## trigonal SrBeO₂ in P3₁21
r²SCAN results
volume of the unit cell: 142.6 Å³
number of formula units Z: 3

## cubic Dy₅Zr₃Ir₂Al₂ in F-43m
r²SCAN results
volume of the unit cell: 2268 Å³
number of formula units Z: 8

## K2RbAuBr2 in Imm2
MACE-MPA-0 (machine-learned potential) results
volume of the unit cell (Z = 2): 472.2 Å³

## rhombohedral CoMnO₃ in R3
SOGGA results
volume of the unit cell (hexagonal axes, Z = 6): 257.1 Å³
volume per atom: 8.570 Å³

## Au3Ge in Pm-3m
LDA results
volume of the unit cell: 68.47 Å³
number of formula units Z: 1

## monoclinic Mg₃Au₂In₄ in C2/m
GGA-PBEsol results
volume of the unit cell: 398.0 Å³
number of formula units Z: 2

## trigonal InAl₃N₄ in P3m1
GGA-PBEsol results
volume of the unit cell: 93.18 Å³
number of formula units Z: 1

## monoclinic Ir₃Ni₅Ge₂Si₆ in Pm
GGA-PBE results
volume of the unit cell: 217.7 Å³
number of atoms in the cell: 16
volume per atom: 13.61 Å³

## MnP-type NiSi in Pnma
GGA-PBEsol results
volume of the unit cell (8 atoms): 94.72 Å³

## tetragonal CaGdAlO₄ in I4mm
r²SCAN results
volume of the unit cell: 159.0 Å³
number of atoms in the cell: 14
volume per atom: 11.36 Å³

## trigonal CdZn₂Se₂Te in P3m1
MS2 results
volume of the unit cell (6 atoms): 156.9 Å³
volume per atom: 26.15 Å³

## monoclinic ZrSeTe in C2/m
r2SCAN+D3(BJ) results
volume of the unit cell: 341.5 Å³
number of formula units Z: 4

## rhombohedral Mo₃S₃Br in R-3
r²SCAN results
volume of the unit cell (hexagonal axes, 42 atoms): 835.4 Å³

## SrBiO2Cl in Cmcm
GGA-PBEsol results
volume of the unit cell: 390.9 Å³
number of atoms in the cell: 20

## orthorhombic Ba₄Au₂BiP in Pmmm
r²SCAN results
volume of the unit cell (Z = 1): 266.4 Å³

## tetragonal MoRhCu₂ in P4/mmm
SG4 results
volume of the unit cell (Z = 1): 52.26 Å³
volume per atom: 13.06 Å³